Computed values

Crystal; Space group; Method; Refractive index for light polarized at θ = 59° from z and φ = −49° from x; Refractive index for light polarized at θ = 80° from z and φ = 47° from x; Refractive index for light polarized at θ = 33° from z and φ = 152° from x
ZnGa2Te3Se; P1, No. 1; r2SCAN meta-GGA; 2.869; 2.942; 2.980